DFT-r2SCAN predicts that Sn<sub>2</sub>Ni<sub>3</sub>Ba (space group P6<sub>3</sub>/mmc) has a resistivity–mean free path product along the worst axis of 34.0 ×10⁻¹⁶ Ω m². DFT-HSE06 predicts that CaInP<sub>2</sub>O<sub>8</sub> (space group C2/m) has a largest magnitude of the magnetisation integrated over one O-centred atomic sphere of 0.28 Bohr magnetons.